First-principles data

r2SCAN+U gives HTB-iron trifluoride (space group No. 63) a maximum phonon frequency of 653 cm⁻¹, a highest zone-centre LO frequency of 653 cm⁻¹, an average phonon frequency of 293 cm⁻¹, an equivalent Debye temperature for the first phonon frequency moment of 561 K, a maximum phonon gap of 67 cm⁻¹ and a zero-point energy of 54.4 meV/atom.

r2SCAN+rVV10 gives NH4CdCl3-type rubidium lead triiodide a maximum phonon frequency of 124 cm⁻¹, a highest zone-centre LO frequency of 124 cm⁻¹, an average phonon frequency of 62 cm⁻¹, an equivalent Debye temperature for the first phonon frequency moment of 119 K, a maximum phonon gap of 0 cm⁻¹ and a zero-point energy of 11.5 meV/atom.

DFT-r2SCAN predicts that tricalcium uranate (space group No. 148) has a maximum phonon frequency of 733 cm⁻¹, an average phonon frequency of 314 cm⁻¹, an equivalent Debye temperature for the first phonon frequency moment of 602 K, a maximum phonon gap of 34 cm⁻¹, a zero-point energy of 58.4 meV/atom and a heat capacity per unit mass at constant volume and 298 K of 0.446 kJ/(kg K).

DFT-r2SCAN predicts that CuBSeS (space group No. 9) has a maximum phonon frequency of 668 cm⁻¹, a highest zone-centre LO frequency of 649 cm⁻¹, an average phonon frequency of 298 cm⁻¹, an equivalent Debye temperature for the first phonon frequency moment of 573 K, a maximum phonon gap of 116 cm⁻¹ and a zero-point energy of 55.5 meV/atom.

DFT-r2SCAN gives Y2Mo3O12 (space group Pba2) a maximum phonon frequency of 1005 cm⁻¹, a highest zone-centre LO frequency of 1005 cm⁻¹, an average phonon frequency of 377 cm⁻¹, an equivalent Debye temperature for the first phonon frequency moment of 723 K, a maximum phonon gap of 332 cm⁻¹ and a zero-point energy of 70.1 meV/atom.

r2SCAN+rVV10 gives gamma-gallium(II) selenide a maximum phonon frequency of 310 cm⁻¹, an average phonon frequency of 164 cm⁻¹, an equivalent Debye temperature for the first phonon frequency moment of 315 K, a maximum phonon gap of 43 cm⁻¹, a zero-point energy of 30.5 meV/atom and a heat capacity per unit mass at constant volume and 298 K of 0.315 kJ/(kg K). In the lab, GaSe (hexagonal, P63/mmc) shows a Debye temperature of 190 K (0 K).

DFT-r2SCAN predicts that Ba2GeS3F2 (space group No. 62) has a maximum phonon frequency of 466 cm⁻¹, an average phonon frequency of 192 cm⁻¹, an equivalent Debye temperature for the first phonon frequency moment of 368 K, a maximum phonon gap of 25 cm⁻¹, a zero-point energy of 35.6 meV/atom and a heat capacity per unit mass at constant volume and 298 K of 0.380 kJ/(kg K).

r2SCAN+rVV10 predicts that thallous fluoride (space group No. 57) has a maximum phonon frequency of 345 cm⁻¹, a highest zone-centre LO frequency of 344 cm⁻¹, an average phonon frequency of 120 cm⁻¹, an equivalent Debye temperature for the first phonon frequency moment of 231 K, a maximum phonon gap of 0 cm⁻¹ and a zero-point energy of 22.4 meV/atom.

r2SCAN+rVV10 gives SnHgAg2Se2S2 (space group No. 42) (remark: may be too low, without LO-TO splitting) a maximum phonon frequency of 331 cm⁻¹.

DFT-r2SCAN predicts that kappa-phase CoMo4Zr9 has a maximum phonon frequency of 245 cm⁻¹, an average phonon frequency of 151 cm⁻¹, an equivalent Debye temperature for the first phonon frequency moment of 290 K, a maximum phonon gap of 0 cm⁻¹, a zero-point energy of 28.1 meV/atom and a heat capacity per unit mass at constant volume and 298 K of 0.263 kJ/(kg K).

r2SCAN+rVV10 gives Ba2S3 (space group No. 109) a maximum phonon frequency of 479 cm⁻¹, an average phonon frequency of 155 cm⁻¹, an equivalent Debye temperature for the first phonon frequency moment of 297 K, a maximum phonon gap of 219 cm⁻¹, a zero-point energy of 28.8 meV/atom and a heat capacity per unit mass at constant volume and 298 K of 0.316 kJ/(kg K).

DFT-r2SCAN gives skutterudite iridium triphosphide a maximum phonon frequency of 521 cm⁻¹, an average phonon frequency of 318 cm⁻¹, an equivalent Debye temperature for the first phonon frequency moment of 610 K, a maximum phonon gap of 38 cm⁻¹, a zero-point energy of 59.2 meV/atom and a heat capacity per unit mass at constant volume and 298 K of 0.284 kJ/(kg K).

DFT-r2SCAN predicts that ZrNbO4F (space group P2221) has a maximum phonon frequency of 966 cm⁻¹, a highest zone-centre LO frequency of 930 cm⁻¹, an average phonon frequency of 354 cm⁻¹, an equivalent Debye temperature for the first phonon frequency moment of 678 K, a maximum phonon gap of 24 cm⁻¹ and a zero-point energy of 65.8 meV/atom.

r2SCAN+rVV10 predicts that Bi2Ca2RbCs (space group No. 99) has a maximum phonon frequency of 220 cm⁻¹, an average phonon frequency of 91 cm⁻¹, an equivalent Debye temperature for the first phonon frequency moment of 175 K, a maximum phonon gap of 43 cm⁻¹, a zero-point energy of 17.0 meV/atom and a heat capacity per unit mass at constant volume and 298 K of 0.204 kJ/(kg K).

DFT-r2SCAN gives VMn2S4 (space group No. 2) (remark: may be too low, without LO-TO splitting) a maximum phonon frequency of 353 cm⁻¹.

DFT-r2SCAN gives CsZn2BO3Cl2 (space group No. 155) a maximum phonon frequency of 1330 cm⁻¹, a highest zone-centre LO frequency of 1313 cm⁻¹, an average phonon frequency of 347 cm⁻¹, an equivalent Debye temperature for the first phonon frequency moment of 666 K, a maximum phonon gap of 284 cm⁻¹ and a zero-point energy of 64.6 meV/atom.

DFT-r2SCAN predicts that ZnP2 (space group Pna21) has a maximum phonon frequency of 476 cm⁻¹, an average phonon frequency of 265 cm⁻¹, an equivalent Debye temperature for the first phonon frequency moment of 509 K, a maximum phonon gap of 54 cm⁻¹, a zero-point energy of 49.4 meV/atom and a heat capacity per unit mass at constant volume and 298 K of 0.502 kJ/(kg K). Experimentally, ZnP2 (α, P41212) has a Debye temperature of 465 K.

DFT-r2SCAN gives Pb2C2O4Cl2 (space group No. 12) a maximum phonon frequency of 1728 cm⁻¹, a highest zone-centre LO frequency of 1728 cm⁻¹, an average phonon frequency of 429 cm⁻¹, an equivalent Debye temperature for the first phonon frequency moment of 823 K, a maximum phonon gap of 433 cm⁻¹ and a zero-point energy of 79.8 meV/atom.

DFT-r2SCAN predicts that Sr3MgIr2O9 (space group P-3m1) (remark: has imaginary modes; may be too low, without LO-TO splitting) has a maximum phonon frequency of 803 cm⁻¹.

r2SCAN+U predicts that wolframite-type manganese(II) molybdate (space group No. 13) has a maximum phonon frequency of 858 cm⁻¹, a highest zone-centre LO frequency of 857 cm⁻¹, an average phonon frequency of 373 cm⁻¹, an equivalent Debye temperature for the first phonon frequency moment of 715 K, a maximum phonon gap of 19 cm⁻¹ and a zero-point energy of 69.3 meV/atom.

r2SCAN+rVV10 gives neptunium(III) iodide (space group No. 63) a maximum phonon frequency of 140 cm⁻¹, a highest zone-centre LO frequency of 138 cm⁻¹, an average phonon frequency of 82 cm⁻¹, an equivalent Debye temperature for the first phonon frequency moment of 158 K, a maximum phonon gap of 0 cm⁻¹ and a zero-point energy of 15.3 meV/atom.

DFT-r2SCAN gives CuSeO3·2H2O (space group No. 19) a maximum phonon frequency of 3640 cm⁻¹, a highest zone-centre LO frequency of 3640 cm⁻¹, an average phonon frequency of 843 cm⁻¹, an equivalent Debye temperature for the first phonon frequency moment of 1617 K, a maximum phonon gap of 1370 cm⁻¹ and a zero-point energy of 156.8 meV/atom.

DFT-r2SCAN predicts that Cu3CaO4 (space group No. 223) (remark: may be too low, without LO-TO splitting) has a maximum phonon frequency of 554 cm⁻¹.

r2SCAN+rVV10 gives Cs2Cu2TiSe4 (space group P42/mcm) a maximum phonon frequency of 358 cm⁻¹, a highest zone-centre LO frequency of 358 cm⁻¹, an average phonon frequency of 137 cm⁻¹, an equivalent Debye temperature for the first phonon frequency moment of 262 K, a maximum phonon gap of 107 cm⁻¹ and a zero-point energy of 25.4 meV/atom.